compound	space group	theory	result
TlPtO3	Fd-3m	r2SCAN meta-GGA	volume of the conventional unit cell (80 atoms) 1070 Å³; volume per atom 13.37 Å³
CuAgHf₄	#12	MACE-MPA-0 (machine-learned potential)	unit-cell volume (12 atoms) 236.4 Å³
CuMgAs	#216	r2SCAN meta-GGA	cell volume 202.2 Å³; number of formula units Z 4
RuOs₃Ta₄	#5	PET-MAD-S 1.6 (machine-learned potential)	unit-cell volume (16 atoms) 255.7 Å³; volume per atom 15.98 Å³
MoWN₂	#44	MACE-MPA-0 (machine-learned potential)	unit-cell volume 78.90 Å³; number of atoms in the cell 8; volume per atom 9.862 Å³
VFeMnO₅	#62	r²SCAN+U	volume of the unit cell 420.5 Å³; number of formula units Z 4
ScY₃C₂Te₂	#156	PET-OMat-S (machine-learned potential)	unit-cell volume 170.8 Å³; number of atoms in the cell 8; volume per atom 21.36 Å³
Mo₄Ta	#139	r2SCAN meta-GGA	unit cell volume (Z = 2) 160.6 Å³
In4Sb2S9	P21/m	r²SCAN+rVV10	unit-cell volume (30 atoms) 709.8 Å³
In₆Se₅S	#156	r²SCAN+D3(BJ)	unit cell volume (Z = 1) 348.1 Å³
Cd₃SSe₂	#44	Stillinger-Weber (force field)	unit-cell volume 320.4 Å³; number of formula units Z 2
Ga₂Cd₂AgLiS₆	#7	HSE06 hybrid DFT	conventional cell volume (Z = 2) 539.8 Å³
SnGeSi₄	#20	r2SCAN meta-GGA	unit cell volume 543.8 Å³; number of atoms in the cell 24
Al₂Co	#225	optB88-vdW	cell volume V (Z = 4) 179.8 Å³
ReWTaAsP₂	#8	DFT-LDA	unit cell volume 353.6 Å³; number of formula units Z 4
CoKO₂	#166	r²SCAN+U	unit cell volume (hexagonal axes) 132.1 Å³; number of atoms in the cell 12